Ni2Pd2Pt (I4/mmm) by DFT-r2SCAN => density 12.99 g/cm³, energy above competing phases 7 meV/atom, cohesive energy 4.70 eV/atom, states at Fermi level 0.94 per eV per atom
La2FeRu3 (R-3m, #166) by DFT-r2SCAN => field gradient Vzz (Ru) -8.48 ×10²¹ V/m², field gradient's asymmetry (Ru) 0.22, quadrupole coupling size (Ru) 94.3 MHz, highest NQR line (Ru) 28.0 MHz
Sc3Rh4Cu (R-3m, #166) by DFT-r2SCAN => field gradient Vzz (Cu) 0.11 ×10²¹ V/m², field gradient's asymmetry (Cu) 0.00, quadrupole coupling size (Cu) 0.603 MHz, highest NQR line (Cu) 0.301 MHz
indium gallium zinc oxide(001) surface (P2/m, #10), slab: large by the study of adsorption in HSE06+D4 (starting from r²SCAN's structures) => adsorption energy of CO by HSE06+D4 -0.17 eV